DFT results

Within DFT-LDA, CuGaSi₂O₆ (R3, rhombohedral) ((0001)-plane biaxial strain: -2%) is found to have a m_e* of 0.39 m₀.

Mg₂Pt₃Cu₂ (Cmmm, orthorhombic) was studied in r2SCAN meta-GGA, where its partial DOS of Pt 5d states at E_F per eV and Pt atom equals 0.28 and its partial DOS of Cu 3d states at E_F per eV and Cu atom equals 0.14.

Within r²SCAN+DMFT at 600 K with a fixed double counting, paramagnetic, Ti₂TcIr (Fm3̄m, cubic) (double counting: fixed, bands: r2scan, kelvin: 600) is found to have a DMFT spectral gap in the paramagnetic state of 0.0 eV, a DMFT mass enhancement of 1.08, an electronic specific heat coefficient γ per formula unit from dynamical mean-field theory of 2.0 mJ/(mol K²), a maximum persistent local magnetic moment along one axis in the paramagnetic state (DMFT) of 0.00 Bohr magnetons and a max. local √⟨m_z²⟩ (DMFT) of 1.58 Bohr magnetons.

GaCr₂Ti₂S₈ (Imm2, orthorhombic) was studied in r2SCAN meta-GGA, where its stiffness coefficient c11 equals 127 GPa, its stiffness coefficient c12 equals 34.1 GPa, its stiffness coefficient c13 equals 49.5 GPa, its stiffness coefficient c22 equals 134 GPa, its stiffness coefficient c23 equals 48.0 GPa and its stiffness coefficient c33 equals 107 GPa.

C40 CrSi2 (P6222) was studied in r2SCAN meta-GGA, where its root mean square atomic displacement (Cr, ∥ c, 298 K) equals 0.048 Å, its √⟨u_⊥c²⟩ of Cr at 298 K equals 0.047 Å, its root mean square atomic displacement (Si, ∥ c, 298 K) equals 0.058 Å and its √⟨u_⊥c²⟩ of Si at 298 K equals 0.059 Å.

MgLuNO (P4/mmm, tetragonal) was studied in r2SCAN meta-GGA, where its density equals 7.983 g/cm3, its average nearest-neighbor distance ⟨d_NN⟩ equals 2.234 Å, its lattice constant a equals 3.267 Å, its c-axis length equals 4.468 Å and its average Lu-site bond length (6 nearest neighbors) equals 2.285 Å.

FeNi5 (Pmmm) was studied in WC, where its net magnetic moment μ equals 0.9 Bohr magnetons per atom.

Within derived from r²SCAN and from the RPA on formation and cohesion (on r²SCAN's orbitals), Ti2NbC (C2/m) is found to have a RPA formation energy minus that of the density functional of 0.045 eV/atom.

Sr₂InBi₅ (Cmmm, orthorhombic) was studied in rVV10, where its softest optical mode frequency at q = 0 (negative if unstable) equals 23.63 cm-1.

Within r2SCAN meta-GGA, TiCoGe (P6̄2m, hexagonal) is found to have a real part of the dielectric function at 633 nm of 18 and an optical dielectric constant (imaginary part, 633 nm) of 28.

Sc₈Ge₃BiTe₄ (R3̄m, rhombohedral) was studied in r2SCAN meta-GGA, where its lattice constant a equals 8.142 Å and its c-axis length equals 20.20 Å.

Within r²SCAN+rVV10, BaGaAlTe₄ (P4/nbm, tetragonal) (absolute temperature 300 K) is found to have a median phonon mean free path for heat conduction of 38 nm, a median group velocity v_g of the heat carriers of 1.6 km/s and a median τ of heat-carrying phonons of 23 ps.

SrScZn₄ (Pmmm, orthorhombic) (in the unit cell of CaScZn₄) was studied in r2SCAN meta-GGA, where its softest optical mode frequency at q = 0 (negative if unstable) equals 92.45 cm-1.

Within r2SCAN meta-GGA, La₃Rh₄In₄ (Immm, orthorhombic) is found to have an electronic density of states at the Fermi level N(E_F) of 0.52 per eV per atom.

Zn substituting for Pd (next to 12 Cu) in Pd3Cu7 (P-1) (1 in 9) was studied in r2SCAN meta-GGA, where its substitution energy E_sub equals 0.0 eV.

Within r2SCAN meta-GGA, ordered MgAuAl₀.₂₅Ga₀.₇₅ (P4̄3m, cubic) is found to have a density of 7.835 g/cm3, an average nearest-neighbor distance ⟨d_NN⟩ of 2.672 Å, a lattice constant a of 6.194 Å, a mean nearest-neighbour (NN) distance of gallium for a coordination number of 4 of 2.693 Å and a mean nearest-neighbour (NN) distance of aluminum for a coordination number of 4 of 2.651 Å.